Calculated properties

Crystal & Symmetry & Theory & E$_{form}$ [eV atom⁻¹] \\
\hline
HgGe3Si4As2 & P-3m1 & r2SCAN+rVV10 & 0.02 \\
As$_2$Co$_2$La & I4/mmm & DFT (PBEsol) & -0.80 \\